Computed values

| compound | space group | case | measured | theory | remark | result |
|---|---|---|---|---|---|---|
| LaSbS2Br2 | P21/c, monoclinic | V(S), crystallographic site 4e, x/a = 0.16, y/b = 0.07, z/c = 0.81 | - | r2SCAN+rVV10 with HSE06 band edges | further charges may be stable | trap level E_t − E_v (+/2+) 1.14 eV; trap depth E_c − E_t (+/2+) 1.85 eV; trap level E_t − E_v (0/+) 1.37 eV; trap depth E_c − E_t (0/+) 1.62 eV |
| ZnInGaO4 | R3m | Ti on Ga's site | - | HSE06 | further charges may be stable | trap level E_t − E_v (0/+) 3.00 eV; trap depth E_c − E_t (0/+) 0.03 eV |
| BaCuScTe2Se | Cmcm, orthorhombic | La(Ba) | - | DD-RSH-CAM | further charges may be stable | trap level E_t − E_v (0/+) 1.21 eV; trap depth E_c − E_t (0/+) 0.02 eV |
| LiCaTmF6 | P42nm, tetragonal | V(F), Wyckoff site 4c, atomic coordinates 0.2, 0.2, 0.51 | - | HSE06 | further charges may be stable; 4f levels left out | trap level E_t − E_v (0/+) 7.67 eV; trap depth E_c − E_t (0/+) 1.58 eV; trap level E_t − E_v (-/0) 8.43 eV; trap depth E_c − E_t (-/0) 0.82 eV |
| m-ZrO2 | - | Ga(Zr) | - | HSE06 | - | trap level E_t − E_v (-/0) 0.78 eV; trap depth E_c − E_t (-/0) 4.42 eV |
| K2AgSb3O9 | Pn-3 | O vacancy, site 12f at 0.61 0.25 0.25 | - | r2SCAN with HSE06 band edges | further charges may be stable | trap level E_t − E_v (+/2+) 1.49 eV; trap depth E_c − E_t (+/2+) 1.43 eV; trap level E_t − E_v (0/+) 1.72 eV; trap depth E_c − E_t (0/+) 1.20 eV |
| CaF2 | Fm-3m, cubic | Y(Ca)–H(i) | - | r²SCAN | the host may rearrange around Y_Ca–H_i(-1); the host may rearrange around Y_Ca–H_i(-2) | trap level E_t − E_v (2-/-) 8.30 eV |
| Cu2CdGeTe3S | Cm | Cd vacancy | - | r2SCAN+rVV10 with HSE06 band edges | - | trap level E_t − E_v (-/0) 0.03 eV; trap depth E_c − E_t (-/0) 0.73 eV; trap level E_t − E_v (2-/-) 0.11 eV; trap depth E_c − E_t (2-/-) 0.65 eV |
| LiNb3O8 | Cmcm, orthorhombic | F(O), Wyckoff site 4c, atomic coordinates 0, 0.92, 0.25 | - | r2SCAN with HSE06 band edges | further charges may be stable | trap level E_t − E_v (0/+) 3.89 eV |
| SrZnAsF | P4/nmm, tetragonal | Li(Sr) | - | HSE06 | - | trap level E_t − E_v (-/0) 0.04 eV; trap depth E_c − E_t (-/0) 1.46 eV |
| ordered Mg0.5Cd0.5O | R-3m, rhombohedral | O(i) | - | HSE06 | - | trap level E_t − E_v (0/+) 0.30 eV; trap depth E_c − E_t (0/+) 2.63 eV |
| K2Ge(IO3)6 | R-3, rhombohedral | H(i) | - | DD-RSH-CAM | - | trap level E_t − E_v (-/+) 3.61 eV; trap depth E_c − E_t (-/+) 2.22 eV |
| Ag2TiF6 | P42/mnm, tetragonal | Ga(Ti) | - | r2SCAN with HSE06 band edges | further charges may be stable | trap level E_t − E_v (-/0) 1.76 eV; trap depth E_c − E_t (-/0) 2.46 eV |
| 4H-SiC | P63mc | Fe on C's site, site 2a at 0 0 0.19 | - | r2SCAN with HSE06 band edges | - | trap level E_t − E_v (-/0) 3.05 eV; trap depth E_c − E_t (-/0) 0.09 eV; trap level E_t − E_v (2-/-) 3.08 eV; trap depth E_c − E_t (2-/-) 0.06 eV |
| ordered Ga0.25Al0.75As | P-43m, cubic | V(Ga) | - | r2SCAN with HSE06 band edges | - | trap level E_t − E_v (-/0) 0.57 eV; trap depth E_c − E_t (-/0) 1.33 eV; trap level E_t − E_v (2-/-) 0.95 eV; trap depth E_c − E_t (2-/-) 0.95 eV; trap level E_t − E_v (3-/2-) 1.23 eV; trap depth E_c − E_t (3-/2-) 0.67 eV |
| SrCrO4 | I41/a | Cl on O's site | - | HSE06 | further charges may be stable | trap level E_t − E_v (0/+) 1.78 eV; trap depth E_c − E_t (0/+) 2.07 eV |
| monoclinic HfO2 | - | N(O)–S(O) | - | PBE0 | N_O–S_O(+5) may not be converged; the host may rearrange around N_O–S_O(+3); a level of N_O–S_O may be missing | trap level E_t − E_v (3+/5+) 1.86 eV |
| AlAs | - | Si(Al)–V(As) | - | r²SCAN | Si_Al–v_As(-2) can rearrange into a lower defect; Si_Al–v_As can rearrange into a lower defect; at or just beyond a band edge in HSE06 | trap level E_t − E_v (2-/-) 1.93 eV |
| AsP | C2/m | As vacancy | - | r2SCAN+rVV10 with HSE06 band edges | - | trap level E_t − E_v (-/0) 0.07 eV; trap depth E_c − E_t (-/0) 0.20 eV |
| Ge | - | S(Ge)–Sb(Ge) | - | r²SCAN | at or just beyond a band edge in HSE06 | trap level E_t − E_v (-/+) 0.54 eV |
| BaYAgSe3 | Cmcm | Se vacancy, site 8f at 0 0.36 0.05 | - | DD-RSH-CAM | further charges may be stable | trap level E_t − E_v (+/2+) 1.11 eV; trap depth E_c − E_t (+/2+) 1.27 eV; trap level E_t − E_v (0/+) 1.50 eV; trap depth E_c − E_t (0/+) 0.89 eV |
| YB3O6 | Ibam, orthorhombic | V(B), at (0.5, 0, 0.25) on the 4b Wyckoff position | - | HSE06 | further charges may be stable | trap level E_t − E_v (2-/-) 2.28 eV; trap depth E_c − E_t (2-/-) 4.65 eV; trap level E_t − E_v (3-/2-) 2.42 eV; trap depth E_c − E_t (3-/2-) 4.51 eV |
| edgarbaileyite (Hg6Si2O7) | - | Cl(O), Wyckoff 8j, x = 0.19, y = 0.18, z = 0.26 | - | HSE06 | - | trap level E_t − E_v (-/+) 1.91 eV; trap depth E_c − E_t (-/+) 0.45 eV |
| ordered Hf0.5Zr0.5O2 | Pc, monoclinic | La(Hf), chemically ordered alloy | - | PBE0 | - | trap level E_t − E_v (-/0) 1.11 eV |
| chalcopyrite CdSiP2 | - | Si(i) | - | HSE06 | further charges may be stable | trap level E_t − E_v (3+/4+) 0.09 eV; trap depth E_c − E_t (3+/4+) 1.92 eV; trap level E_t − E_v (2+/3+) 0.28 eV; trap depth E_c − E_t (2+/3+) 1.73 eV; trap level E_t − E_v (0/2+) 1.05 eV; trap depth E_c − E_t (0/2+) 0.96 eV |
| CuAu-I ordered In0.5Ga0.5As | - | Te(As)–V(As), chemically ordered alloy | - | r²SCAN | - | trap level E_t − E_v (0/2+) 0.35 eV |
| Ag2CdSnS4 | I-42m, tetragonal | Cd(Ag) | - | r2SCAN+rVV10 with HSE06 band edges | further charges may be stable | trap level E_t − E_v (0/+) 1.29 eV; trap depth E_c − E_t (0/+) 0.02 eV |
| GaVO4 | C2/m, monoclinic | Si(Ga) | - | HSE06 | further charges may be stable | trap level E_t − E_v (0/+) 2.50 eV; trap depth E_c − E_t (0/+) 1.21 eV |
| CaSc2S4 | Pnma, orthorhombic | H(i) | - | HSE06 | - | trap level E_t − E_v (-/+) 1.86 eV; trap depth E_c − E_t (-/+) 0.40 eV |
| BaMg2Bi2 | P-3m1, trigonal | Bi(i) | - | r2SCAN+rVV10 with HSE06 band edges | further charges may be stable | trap level E_t − E_v (2+/3+) 0.13 eV; trap depth E_c − E_t (2+/3+) 0.99 eV; trap level E_t − E_v (+/2+) 0.36 eV; trap depth E_c − E_t (+/2+) 0.76 eV; trap level E_t − E_v (0/+) 0.74 eV; trap depth E_c − E_t (0/+) 0.38 eV |
| hexagonal ZnTe | P63mc, hexagonal | Cu(Zn) | ZnTe (F-43m): defect level above the valence band 150 meV (for Cu, acceptor); ZnTe (zincblende, F-43m): defect level above the valence band 149 meV (for Cu, acceptor, Cu on Zn site) | r2SCAN+rVV10 with HSE06 band edges | - | trap level E_t − E_v (-/0) 0.16 eV; trap depth E_c − E_t (-/0) 2.18 eV |
| LaAgOS | P4/nmm, tetragonal | V(Ag) | - | HSE06 | The perfect crystal gains by a distortion that a defect or a carrier set off in another calculation, so it is probably unstable at 0 K, and these numbers are for the undistorted form | trap level E_t − E_v (-/0) 0.02 eV; trap depth E_c − E_t (-/0) 2.35 eV |